DFT results

| Crystal | Case | Method | Remark | Potential step from the dopant (rise of SiO2's bands against Si0.75Ge0.25's) [eV] |
|---|---|---|---|---|
| F as an interstitial at the interface of SiO2 on Si0.75Ge0.25(001) | 1.66×10¹⁴ per cm² | HSE06 | another sort of site lies lower; includes band bending; a lone dopant may differ; an idealized interface; this method failed its lab check | 0.19 |